DFT results

film of cubic ScPt3(110) on rhombohedral KErTe2(10-14) by r2SCAN+rVV10 (remark: this method failed a lab check: work of separation) -> work of separation per unit area 1.85 J m-2
NaGaSn2Cl6 [R3, #146] by r2SCAN+rVV10 shifted to the HSE06 gap -> absorption threshold for vertical transitions at α = 1 μm⁻¹ 4.19 eV, calculated optical absorption onset relative to Eg 0.18 eV, absorption threshold for vertical transitions at α = 10 μm⁻¹ 4.24 eV, α_dir(589 nm) 0.00 per μm, photovoltaic efficiency limit of a 0.5 μm film from direct optical transitions 0.0 %